Computed values

formula, symmetry, theory, net moment [μB/atom]
Mo2GdSiC, Cmcm, r²SCAN, 0.00